Q: What does r²SCAN+rVV10 give for C12H32N2O20P4Sn6 in P-1, no. 2?
A: The field gradient Vzz (N) is -2.40 ×10²¹ V/m², the field gradient's asymmetry (N) is 0.53, the quadrupole coupling size (N) is 1.19 MHz and the highest NQR line (N) is 1.05 MHz.

Q: What does r²SCAN give for Sr2AgCuSe2F2 in P-4m2, no. 115?
A: The field gradient Vzz (Ag) is -1.12 ×10²¹ V/m², the field gradient's asymmetry (Ag) is 0.00, the field gradient Vzz (Sr) is 2.06 ×10²¹ V/m², the field gradient's asymmetry (Sr) is 0.03, the quadrupole coupling size (Sr) is 15.2 MHz and the highest NQR line (Sr) is 2.54 MHz.

Task: estimate the r²SCAN result for Ba4RhPt in P2_1/c, no. 14.
Answer: field gradient Vzz (Rh) -1.60 ×10²¹ V/m² and field gradient's asymmetry (Rh) 0.68

Q: What does r²SCAN+rVV10 give for Rb3Sc3US8 in R-3m, no. 166?
A: The field gradient Vzz (Rb) is -7.35 ×10²¹ V/m², the field gradient's asymmetry (Rb) is 0.61, the quadrupole coupling size (Rb) is 23.7 MHz, the highest NQR line (Rb) is 12.6 MHz, the field gradient Vzz (Sc) is 0.62 ×10²¹ V/m² and the field gradient's asymmetry (Sc) is 0.61.

Task: estimate the r²SCAN result for Y2ScZn2 in P4/mbm, no. 127.
Answer: field gradient Vzz (Y) 3.04 ×10²¹ V/m², field gradient's asymmetry (Y) 0.37, field gradient Vzz (Sc) 2.76 ×10²¹ V/m², field gradient's asymmetry (Sc) 0.03, quadrupole coupling size (Sc) 14.7 MHz and highest NQR line (Sc) 3.14 MHz

Task: estimate the r²SCAN result for Mg4Pd7Ga6 in Im-3m, no. 229.
Answer: field gradient Vzz (Mg) 2.04 ×10²¹ V/m², field gradient's asymmetry (Mg) 0.00, quadrupole coupling size (Mg) 9.81 MHz, highest NQR line (Mg) 2.94 MHz, field gradient Vzz (Ga) -2.87 ×10²¹ V/m² and field gradient's asymmetry (Ga) 0.00

Task: estimate the r²SCAN result for ScRh2Sb in P4/mmm, no. 123.
Answer: field gradient Vzz (Sc) -3.35 ×10²¹ V/m², field gradient's asymmetry (Sc) 0.00, quadrupole coupling size (Sc) 17.8 MHz, highest NQR line (Sc) 3.82 MHz, field gradient Vzz (Rh) -4.04 ×10²¹ V/m² and field gradient's asymmetry (Rh) 0.90

Q: What does r²SCAN give for Ba2IrPd3Sb4 in P-4m2, no. 115?
A: The field gradient Vzz (Ba) is -1.15 ×10²¹ V/m², the field gradient's asymmetry (Ba) is 0.82, the quadrupole coupling size (Ba) is 6.54 MHz and the highest NQR line (Ba) is 3.62 MHz.

Task: estimate the r²SCAN+U+rVV10 result for CsTl2MnBr6 in P21/c.
Answer: field gradient Vzz (Cs) 10.8 ×10²¹ V/m², field gradient's asymmetry (Cs) 0.61, quadrupole coupling size (Cs) 0.898 MHz, highest NQR line (Cs) 0.185 MHz, field gradient Vzz (Tl) -3.72 ×10²¹ V/m² and field gradient's asymmetry (Tl) 0.61

Q: What does r²SCAN give for BaIn2Sn3 in C2/m, no. 12?
A: The field gradient Vzz (Ba) is 2.79 ×10²¹ V/m², the field gradient's asymmetry (Ba) is 0.88, the quadrupole coupling size (Ba) is 15.9 MHz and the highest NQR line (Ba) is 8.93 MHz.

Q: What does r²SCAN+U+rVV10 give for CuPdBr4 in C2/m, no. 12?
A: The field gradient Vzz (Cu) is -8.38 ×10²¹ V/m², the field gradient's asymmetry (Cu) is 0.05, the quadrupole coupling size (Cu) is 44.6 MHz and the highest NQR line (Cu) is 22.3 MHz.

Task: estimate the r²SCAN result for TiNi3Al2 in P-3m1, no. 164.
Answer: field gradient Vzz (Ti) 0.70 ×10²¹ V/m², field gradient's asymmetry (Ti) 0.00, quadrupole coupling size (Ti) 4.20 MHz and highest NQR line (Ti) 0.901 MHz

Q: What does r²SCAN give for CaPtP in P2_13, no. 198?
A: The field gradient Vzz (Ca) is 1.06 ×10²¹ V/m², the field gradient's asymmetry (Ca) is 0.00, the quadrupole coupling size (Ca) is 1.05 MHz, the highest NQR line (Ca) is 0.225 MHz, the field gradient Vzz (P) is -1.35 ×10²¹ V/m² and the field gradient's asymmetry (P) is 0.00.

Task: estimate the r²SCAN result for (NH4)2NaInF6 in Fm-3m, no. 225.
Answer: field gradient Vzz (Na) 0.00 ×10²¹ V/m², field gradient Vzz (In) 0.00 ×10²¹ V/m², field gradient Vzz (N) 0.00 ×10²¹ V/m², field gradient Vzz (H) 3.22 ×10²¹ V/m², field gradient's asymmetry (H) 0.00 and quadrupole coupling size (H) 0.222 MHz

Q: What does r²SCAN give for Na2Zn(CO3)2 in R-3, no. 148?
A: The field gradient Vzz (Na) is 0.024 ×10²¹ V/m², the field gradient's asymmetry (Na) is 0.00, the quadrupole coupling size (Na) is 0.060 MHz, the highest NQR line (Na) is 0.030 MHz, the field gradient Vzz (Zn) is -0.019 ×10²¹ V/m² and the field gradient's asymmetry (Zn) is 0.00.

Q: What does r²SCAN+U give for Bi12CrO20 in I23?
A: The field gradient Vzz (Bi) is -62.3 ×10²¹ V/m², the field gradient's asymmetry (Bi) is 0.20, the quadrupole coupling size (Bi) is 636 MHz, the highest NQR line (Bi) is 106 MHz and the field gradient Vzz (Cr) is 0.00 ×10²¹ V/m².

Q: What does r²SCAN+U give for Sr2La2CuTi3O12 in P4/mmm?
A: The field gradient Vzz (Sr) is 2.10 ×10²¹ V/m², the field gradient's asymmetry (Sr) is 0.00, the quadrupole coupling size (Sr) is 15.5 MHz, the highest NQR line (Sr) is 2.58 MHz, the field gradient Vzz (La) is 1.95 ×10²¹ V/m² and the field gradient's asymmetry (La) is 0.00.

Q: What does r²SCAN+rVV10 give for RbNaThSe3 in P2_1/m, no. 11?
A: The field gradient Vzz (Rb) is -4.59 ×10²¹ V/m², the field gradient's asymmetry (Rb) is 0.26, the quadrupole coupling size (Rb) is 14.8 MHz, the highest NQR line (Rb) is 7.49 MHz, the field gradient Vzz (Na) is 0.28 ×10²¹ V/m² and the field gradient's asymmetry (Na) is 1.

Task: estimate the r²SCAN result for Ag2P3O9 in P6_3/mcm, no. 193.
Answer: field gradient Vzz (Ag) 4.11 ×10²¹ V/m², field gradient's asymmetry (Ag) 0.00, field gradient Vzz (P) -7.41 ×10²¹ V/m² and field gradient's asymmetry (P) 0.92

Task: estimate the r²SCAN result for Ag2Ir3O8 in C2/m.
Answer: field gradient Vzz (Ag) -4.87 ×10²¹ V/m² and field gradient's asymmetry (Ag) 0.33

Q: What does r²SCAN give for ZrMo in P4/nmm?
A: The field gradient Vzz (Zr) is -0.83 ×10²¹ V/m², the field gradient's asymmetry (Zr) is 0.00, the quadrupole coupling size (Zr) is 3.52 MHz, the highest NQR line (Zr) is 1.06 MHz, the field gradient Vzz (Mo) is 2.84 ×10²¹ V/m² and the field gradient's asymmetry (Mo) is 0.00.

Q: What does r²SCAN give for Mg8PtSi2 in C2/m, no. 12?
A: The field gradient Vzz (Si) is -0.77 ×10²¹ V/m² and the field gradient's asymmetry (Si) is 0.07.

Task: estimate the r²SCAN+rVV10 result for CsRhIrSb2 in I-4m2.
Answer: field gradient Vzz (Cs) -7.76 ×10²¹ V/m², field gradient's asymmetry (Cs) 0.00, quadrupole coupling size (Cs) 0.643 MHz, highest NQR line (Cs) 0.138 MHz, field gradient Vzz (Rh) 3.35 ×10²¹ V/m² and field gradient's asymmetry (Rh) 0.00

Task: estimate the r²SCAN result for Cr3NiAs4 in P2/m, no. 10.
Answer: field gradient Vzz (Ni) 0.78 ×10²¹ V/m², field gradient's asymmetry (Ni) 0.82, quadrupole coupling size (Ni) 3.04 MHz and highest NQR line (Ni) 1.68 MHz

Task: estimate the r²SCAN+rVV10 result for Rb2ThUS6 in P21/c.
Answer: field gradient Vzz (Rb) 0.99 ×10²¹ V/m², field gradient's asymmetry (Rb) 0.98, quadrupole coupling size (Rb) 3.19 MHz, highest NQR line (Rb) 1.83 MHz, field gradient Vzz (Th) 1.15 ×10²¹ V/m² and field gradient's asymmetry (Th) 0.72

Task: estimate the r²SCAN+rVV10 result for Rb2CaCl3F in Immm.
Answer: field gradient Vzz (Rb) 1.61 ×10²¹ V/m², field gradient's asymmetry (Rb) 0.78, quadrupole coupling size (Rb) 5.21 MHz, highest NQR line (Rb) 2.86 MHz, field gradient Vzz (Ca) -5.15 ×10²¹ V/m² and field gradient's asymmetry (Ca) 0.08

Q: What does r²SCAN+U give for Li2SrNpBr8 in P-1, no. 2?
A: The field gradient Vzz (Li) is 0.077 ×10²¹ V/m², the field gradient's asymmetry (Li) is 0.40, the quadrupole coupling size (Li) is 0.074 MHz, the highest NQR line (Li) is 0.038 MHz, the field gradient Vzz (Sr) is 4.75 ×10²¹ V/m² and the field gradient's asymmetry (Sr) is 0.86.

Q: What does r²SCAN give for Ca2TaN3 in Cmc21?
A: The field gradient Vzz (Ca) is -1.50 ×10²¹ V/m², the field gradient's asymmetry (Ca) is 0.44, the quadrupole coupling size (Ca) is 1.48 MHz, the highest NQR line (Ca) is 0.310 MHz, the field gradient Vzz (Ta) is 24.1 ×10²¹ V/m² and the field gradient's asymmetry (Ta) is 0.02.

Task: estimate the r²SCAN result for Hf2Ru5GaB2 in P4/mbm, no. 127.
Answer: field gradient Vzz (Hf) -10.5 ×10²¹ V/m², field gradient's asymmetry (Hf) 0.30, quadrupole coupling size (Hf) 853 MHz, highest NQR line (Hf) 181 MHz, field gradient Vzz (Ga) 3.26 ×10²¹ V/m² and field gradient's asymmetry (Ga) 0.00

Task: estimate the r²SCAN result for Nb2Co in I4/mcm.
Answer: field gradient Vzz (Nb) 5.60 ×10²¹ V/m², field gradient's asymmetry (Nb) 0.63, quadrupole coupling size (Nb) 43.4 MHz, highest NQR line (Nb) 6.99 MHz, field gradient Vzz (Co) 0.70 ×10²¹ V/m² and field gradient's asymmetry (Co) 0.00

Task: estimate the r²SCAN result for W3CoB3 in Cmcm, no. 63.
Answer: field gradient Vzz (Co) 3.05 ×10²¹ V/m², field gradient's asymmetry (Co) 0.23, quadrupole coupling size (Co) 31.0 MHz and highest NQR line (Co) 6.60 MHz

Q: What does r²SCAN give for BaZrPt in P4/nmm, no. 129?
A: The field gradient Vzz (Ba) is -5.85 ×10²¹ V/m², the field gradient's asymmetry (Ba) is 0.00, the quadrupole coupling size (Ba) is 33.4 MHz, the highest NQR line (Ba) is 16.7 MHz, the field gradient Vzz (Zr) is 7.32 ×10²¹ V/m² and the field gradient's asymmetry (Zr) is 0.00.